DFT results

| Crystal | Space group | Functional | Result |
|---|---|---|---|
| Rb₂Ca₂BiAs | #99 | r2SCAN+rVV10 | mh (∥ ab) 1.7 m_e |
| Ni₂(SeO₃)F₂ | #62 | r2SCAN+U | effective mass of holes in the a direction 3.1 m_e; hole effective mass along [010] 8.6 m_e; effective hole mass along the crystallographic c axis 12 m_e |